| Crystal | Symmetry | System | Theory | Result |
|---|---|---|---|---|
| CaIn2As | P4/mmm | - | PET-MAD-S 1.6 (machine-learned potential) | lowest optical phonon at the zone centre (negative if imaginary) -99.55 cm⁻¹ |
| Sc2NdNa3Te6 | C2/m, monoclinic | scandium-site zirconium (ZrSc), in the growth regime where the defect forms most readily | r2SCAN+rVV10 with HSE06 band edges | formation energy with Fermi level at valence band top (charge +1) -0.84 eV; formation energy with Fermi level at valence band top (charge 0) 0.15 eV; formation energy with Fermi level at valence band top (charge -1) 1.50 eV |
| SnSc2S4 | Cmcm, orthorhombic | - | r2SCAN, harmonic | lowest optical phonon at Γ (negative if imaginary) by r2SCAN -68 cm⁻¹; highest phonon at Γ without the LO shift by r2SCAN 357 cm⁻¹; lowest phonon among the waves that double the cell (negative if imaginary) by r2SCAN -65 cm⁻¹; most imaginary phonon (negative, or 0 if there is none) by r2SCAN -68 cm⁻¹; top of the phonon spectrum by r2SCAN 366 cm⁻¹ |
| PbGeTe4 | I422 | - | optB86b-vdW | density of states within about 0.4 eV of the Fermi level 0.248 states/eV per atom |
| samarium oxybromide (SmOBr) | P4/nmm, tetragonal | - | OFR2 | spin polarisation near the Fermi level 99.99 %; largest spin moment on one atom 4.841 μB |
| Ag2Mg7Ca3 | R-3m, rhombohedral | - | DFT (r2SCAN) | interband ε2 (0.5 eV) 88; interband ε2 (0.75 eV) 52; interband ε2 (1 eV) 31; interband ε2 (1.25 eV) 18; interband ε2 (1.5 eV) 9.8; interband ε2 (2 eV) 5.1 |
| Rb2CsAt3 | P-3m1, trigonal | ε_biax = +1% in the (0001) plane, all other strains zero | DFT (PBEsol) | lowest optical phonon at the zone centre (negative if imaginary) 28.57 cm⁻¹; mean electronic relative permittivity 3.138; long-wavelength refractive index (mean over directions) 1.771; birefringence (extraordinary less ordinary index) 0.002 |
| yttrium oxyfluoride (YOF) | Pnma, orthorhombic | yttrium interstitial (Y_i) | r2SCAN with HSE06 band edges | transition level above valence band (+3/+2) 4.05 eV; transition level below conduction band (+3/+2) 2.61 eV; transition level above valence band (+2/+1) 4.44 eV; transition level below conduction band (+2/+1) 2.21 eV; transition level above valence band (+1/0) 5.52 eV; transition level below conduction band (+1/0) 1.13 eV |
| Ca3PdZn8 | R-3m | - | DFT (r2SCAN) | field gradient Vzz (Pd) -5.52 ×10²¹ V/m²; field gradient's asymmetry (Pd) 0.00; quadrupole coupling size (Pd) 88.1 MHz; highest NQR line (Pd) 26.4 MHz |
| PtCoZrSc | F-43m, cubic | - | DFT (r2SCAN) | states at the Fermi level 0.57 per eV per atom |
| LaCa4O5 | I4/m, tetragonal | - | DFT (r2SCAN) | density 4.33 g/cm³; energy above competing phases 87 meV/atom; cohesive energy 5.75 eV/atom; states at Fermi level 0.20 per eV per atom |
| SnMg4Ge | R-3m, rhombohedral | - | DFT (r2SCAN) | energy above hull 18 meV/atom; cohesive energy 2.62 eV/atom; density 3.38 g/cm³; formation energy with spin-orbit coupling -0.289 eV/atom |
| BNGS (Ba3Ga3NbSi2O14) | P321, trigonal | - | DFT (r2SCAN) | quadrupole coupling size (Ga) 28.2 MHz; highest NQR line (Ga) 14.1 MHz; field gradient Vzz (Nb) -4.96 ×10²¹ V/m²; field gradient's asymmetry (Nb) 0.00; quadrupole coupling size (Nb) 38.3 MHz; highest NQR line (Nb) 6.39 MHz |
| Ag2SbBr5 | Cm, monoclinic | - | r2SCAN+rVV10 | hole mass (at 26° from the normal to the ab plane) 1.0 m_e; hole mass (along b) 3.5 m_e; hole mass (at 7° from [10−1]) 8.0 m_e |
| Zr3MoC4 | R-3m | - | DFT (r2SCAN) | shear modulus 181 GPa; Young's modulus 439 GPa |
| Cu2BaO3 | Cmmm, orthorhombic | 300 K | DFT (r2SCAN) | frequency below which heat is carried in 100 nm grains (50%) 93 cm-1; frequency below which heat is carried in 100 nm grains (90%) 259 cm-1 |
| lithium tartrate (C4H4Li2O6) | C222_1, orthorhombic | - | r2SCAN+rVV10 and r2SCAN | strongest infrared line 3165 cm-1; strongest infrared line's intensity 4490 km/mol; total infrared intensity 10314 km/mol; highest polar longitudinal frequency 3262 cm-1 |
| Mo5V6Ti | Cmmm, orthorhombic | - | DFT (r2SCAN) | states at the Fermi level per eV per atom of its element (Ti 3d) 1.07; states at the Fermi level per eV per atom of its element (V 3d) 0.88; states at the Fermi level per eV per atom of its element (Mo 4d) 0.50 |
| C13H6O4S5 | Cm, monoclinic | - | r2SCAN+rVV10 | energy of formation -0.09 eV/atom |
| PdBi | P63/mmc | - | DFT (r2SCAN) | field gradient Vzz (Bi) 6.28 ×10²¹ V/m²; field gradient's asymmetry (Bi) 0.00; quadrupole coupling size (Bi) 64.1 MHz; highest NQR line (Bi) 10.7 MHz |
| Ga7InN8 | Cm, monoclinic | indium-site vacancy (VIn) | r2SCAN with HSE06 band edges | emission width at 300 K (hole capture at charge -1) 0.34 eV |
| AlZn3Sr2 | Fmmm, orthorhombic | - | DFT (r2SCAN) | interband ε2 (3 eV) 5.3; interband ε2 (5 eV) 3.6 |
| Ni4Pt4Cu5 | I4/m | - | DFT (r2SCAN) | nearest neighbours (Ni–Ni) 2.45 Å; nearest neighbours (Ni–Pt) 2.56 Å; nearest neighbours (Ni–Cu) 2.57 Å; nearest neighbours (Pt–Cu) 2.57 Å |
| YLaSbTe | R3m, rhombohedral | - | r2SCAN+rVV10 | mean interband ε2 from 800 to 2500 nm 0.99 |